Calculated properties

r²SCAN gives MoWY<sub>2</sub>C<sub>3</sub> (space group Cm, No. 8) a reflectivity (450 nm) of 40 %, a reflectivity (550 nm) of 40 %, a reflectivity (633 nm) of 45 % and a reflectivity (650 nm) of 45 %. r²SCAN gives Ni<sub>3</sub>BaAs<sub>3</sub> (space group Pm-3n, No. 223) a reflectivity (450 nm) of 49 %, a reflectivity (550 nm) of 65 %, a reflectivity (633 nm) of 70 % and a reflectivity (650 nm) of 72 %. r2SCAN+rVV10 predicts that AgSb<sub>2</sub>TeS<sub>3</sub> (space group R-3m, No. 166) has a reflectivity (450 nm) of 44 %, a reflectivity (550 nm) of 41 %, a reflectivity (633 nm) of 40 % and a reflectivity (650 nm) of 39 %. r²SCAN gives Ni<sub>4</sub>AgSe<sub>8</sub> (space group F-43m, No. 216) a reflectivity (450 nm) of 41 %, a reflectivity (550 nm) of 46 %, a reflectivity (633 nm) of 50 % and a reflectivity (650 nm) of 51 %.